r2SCAN meta-GGA gives BaNbO(IO3)5 (Cc) a quadrupole coupling size (Nb) of 10.0 MHz and a highest NQR line (Nb) of 1.57 MHz.
r2SCAN meta-GGA gives ZrYbAs2 (No. 166) a quadrupole coupling size (As) of 5.21 MHz and a highest NQR line (As) of 2.60 MHz.
r2SCAN meta-GGA gives NbNiPt2 (Pmmn) a quadrupole coupling size (Ni) of 15.5 MHz and a highest NQR line (Ni) of 7.96 MHz.
r2SCAN+rVV10 predicts that BiLiNa2Cl6 (No. 146) has a quadrupole coupling size (Bi) of 3.98 MHz and a highest NQR line (Bi) of 0.663 MHz.
r2SCAN meta-GGA predicts that NiCoSi (No. 62) has a quadrupole coupling size (Ni) of 5.06 MHz, a highest NQR line (Ni) of 2.82 MHz, a field gradient Vzz (Si) of -4.30 ×10²¹ V/m² and a field gradient's asymmetry (Si) of 0.87.
r2SCAN+rVV10 predicts that BeMg2Cl6 (No. 15) has a quadrupole coupling size (Be) of 0.072 MHz and a highest NQR line (Be) of 0.037 MHz.
r2SCAN+U gives VGaCsF6 (No. 149) a quadrupole coupling size (Ga) of 4.13 MHz, a highest NQR line (Ga) of 2.07 MHz, a field gradient Vzz (V) of 1.42 ×10²¹ V/m², a field gradient's asymmetry (V) of 0.00, a quadrupole coupling size (V) of 1.79 MHz and a highest NQR line (V) of 0.383 MHz.
r2SCAN meta-GGA gives Ba2Bi2Si4O13 (C2/c) a quadrupole coupling size (Bi) of 260 MHz and a highest NQR line (Bi) of 42.6 MHz.